{"compound": "Al1 B3 N4", "space_group": "P-43m", "system": "under 8 GPa", "method": "HSE06+BSE", "index of refraction at 589 nm (excitons included)": 2.140}
{"compound": "La2PdAl", "space_group": "P4/mmm", "method": "r2SCAN", "reflectance at 450 nm [%]": 55, "reflectance at 550 nm [%]": 59, "reflectance at 633 nm [%]": 62, "reflectance at 650 nm [%]": 62}
{"compound": "Ag2 As2 Ba1 Ca1", "space_group": "P-3m1", "system": "(01-12)-oriented surface, outermost layer Ag, subsurface As, from the bulk band edges", "method": "r²SCAN+rVV10", "surface ionization potential (IP) [eV]": 2.9}
{"compound": "AlCrSbO6", "space_group": "P42nm", "method": "r²SCAN+U and HSE06", "position of the strongest infrared absorption band [cm⁻¹]": 499, "highest infrared intensity among the vibrational modes [km/mol]": 2937, "total infrared absorption intensity [km/mol]": 11075, "maximum polar LO phonon wavenumber [cm⁻¹]": 840}